crystal & space group & functional & result \\
\hline
KCa2Y2Os6Si6 & I4/mmm & DFT (r2SCAN) & volume of the unit cell (34 atoms) 713.7 Å³ \\
Al2AuAg3 & Amm2 & DFT (r2SCAN) & volume of the unit cell (Z = 2) 196.9 Å³ \\
Cu4Pt5Sb & C2/m & DFT (r2SCAN) & volume of the unit cell 290.6 Å³; number of atoms in the cell 20 \\
GeSi11 & Pmm2 & DFT-PBEsol & volume of the unit cell (12 atoms) 244.1 Å³; volume per atom 20.34 Å³ \\
LiMgBi & Cmcm & r²SCAN+rVV10 & volume of the unit cell (12 atoms) 302.5 Å³ \\
Ru3TiO8 & P2/m & DFT-PBEsol & volume of the unit cell 124.1 Å³; number of atoms in the cell 12; volume per atom 10.34 Å³ \\
TiCuGa & Cmcm & DFT (r2SCAN) & volume of the unit cell (Z = 4) 169.0 Å³ \\
Bi4MgDy3 & R3m & DFT (r2SCAN) & volume of the unit cell (hexagonal axes) 1469 Å³; number of formula units Z 6; volume per atom 30.61 Å³ \\